1. PdRb₂O₂ in I4/mmm: DFT-r2SCAN volume of the conventional unit cell (Z = 2) 237.5 Å³
2. HgLi₂GeTe₄ in I4̄: r2SCAN+rVV10 volume of the conventional unit cell (16 atoms) 496.8 Å³